DFT results

crystal & symmetry & theory & remark & result \\
\hline
antiperovskite Yb3SnO & Pm-3m & r2SCAN & - & magnetic moment 0.00 μB per formula unit \\
monoclinic Li₂ScTa₂N₅ & C2/m & r2SCAN & - & magnetic moment 0.00 μB/formula unit \\
orthorhombic Cs₃PdSb & Cmcm & r2SCAN & - & net magnetic moment 0.00 μB/formula unit \\
monoclinic Ge₂As₂S₇ & P2₁/c & r2SCAN & - & magnetic moment per formula unit 0.00 μB \\
rhombohedral Mg₁₁Al₆Ti₆O₃₂ & R3̄m & r2SCANh & - & magnetic moment 0.00 μB per formula unit \\
rhombohedral Ti₂FeIrSb₂ & R3m & r2SCAN & - & total magnetic moment 0.97 μB per formula unit \\
γ-indium sesquiselenide & - & HSE06+D3 & - & net magnetic moment 0.00 μB/formula unit \\
PtNi4 & I4/mmm & vdW-DF-C09 & another spin order may be lower & net moment 2.73 μB/formula unit \\
cubic perovskite strontium ferrate(IV) & - & r2SCAN & - & total magnetic moment per formula unit 4.0 μB \\
monoclinic silicon(IV) oxide & C2/m & r2SCAN+U+rVV10 & - & total magnetic moment 0.00 μB per formula unit \\
tetragonal TiCuAg & I4mm & r2SCAN+SOC & another spin order may be lower & net magnetic moment 0.6 μB per formula unit \\
RbAg2TeCl8 & P-1 & r2SCAN+rVV10 & - & total magnetic moment 0.00 μB per formula unit \\